First-principles data

DFT-r2SCAN run on Ca₁₀VO₄(PO₄)₅F₂ in Pm, No. 6 finished: energy above hull (E_hull) = 2 meV/atom, cohesive energy per atom = 5.92 eV per atom, crystal density = 3.22 g cm⁻³
DFT-r2SCAN run on YNiRhGa₂ in P4/nmm, No. 129 finished: optical absorption per unit volume of a small spherical particle in water between 400 and 700 nm = 20 μm²/μm³, optical absorption per unit volume of a small spherical particle in water between 700 and 1350 nm = 5.5 μm²/μm³
DFT-r2SCAN run on Co₄ZnAl₅ in P4/mmm, No. 123 finished: occupation n_3d per Co atom = 8.1, EF-referenced center of mass of the occupied Co 3d partial DOS = -2.03 eV, occupation n_3d per Zn atom = 9.9, EF-referenced center of mass of the occupied Zn 3d partial DOS = -8.49 eV, occupation n_3p per Al atom = 2.4, EF-referenced center of mass of the occupied Al 3p partial DOS = -4.53 eV
DFT-r2SCAN run on CeS in Fm3̄m, No. 225 finished: imaginary dielectric function ε2 (interband only) at 3 eV = 1.8, imaginary dielectric function ε2 (interband only) at 5 eV = 4.8
r2SCAN+rVV10 run on CaHgO₂ in R3̄m, No. 166 finished: ΔEf = -1.82 eV per atom
DFT-r2SCAN run on a-W₆₂Zr₂₁N₁₇ (remark: a learned potential made the glass; some cells are partly ordered) finished: Kubo-Greenwood dc resistivity at T = 300 K = 190 uOhm cm
DFT-HSE06 run on amorphous Si2N2O, Au on Si's site, mean over sites (remark: this method missed its lab check in oxides; a learned potential made the glass) finished: Et − EV, vertical transition -1 → -2 = 3.92 eV, vertical transition level (-1 → -2), depth below the conduction band minimum = 0.76 eV, Et − EV, vertical transition -2 → -1 = 1.40 eV, vertical transition level (-2 → -1), depth below the conduction band minimum = 3.28 eV
r2SCAN+rVV10 run on GaTeI in P2₁/c, No. 14 finished: band center ε_5p − E_VBM of occupied Te states = -2.17 eV, occupation n_5p per I atom = 5.2, band center ε_5p − E_VBM of occupied I states = -1.58 eV
Boltzmann equation in PET-MAD, on a structure that the potential relaxed and DFT didn't run on Ba₅Ca₃Hf₈O₂₄ in Pmm2, No. 25, temperature: 300 finished: average phonon thermal conductivity at 300 K from Boltzmann transport with an ML potential = 1.99 W/mK, lattice thermal conductivity along the most conductive direction at 300 K from the Boltzmann transport equation with a machine-learned potential = 2.11 W/mK, smallest eigenvalue of κ_lat (ML potential, phonon BTE, T = 300 K) = 1.87 W/mK, ratio of maximum to minimum directional lattice thermal conductivity at 300 K from the Boltzmann transport equation with a machine learning interatomic potential = 1.13, average isotopically pure lattice thermal conductivity at 300 K (BTE, machine-learning potential) = 1.99 W/mK, mean relative phonon linewidth at 300 K (BTE, machine-learning potential) = 4.75 %
DFT-r2SCAN run on CaYCuAs₂ in P6₃mc, No. 186 finished: theoretical bandgap = 0.00 eV
DFT-r2SCAN run on In₃YSb₂Te₆ in Cm, No. 8 finished: lowest q = 0 optical phonon frequency ν_opt (minus sign if imaginary) = 41.40 cm^-1
DFT-r2SCAN run on ScPdCu₄ in F4̄3m, No. 216 finished: ΔEf = -0.35 eV per atom